At the r2SCAN meta-GGA level, monoclinic sodium hexafluoroscandate shows a unit cell volume of 257.8 Å³, a number of formula units Z of 2 and a volume per atom of 12.89 Å³.
At the DFT (PBEsol) level, Ti2Pt3Zn intermetallic [C2/m, #12] shows a unit cell volume (24 atoms) of 351.4 Å³.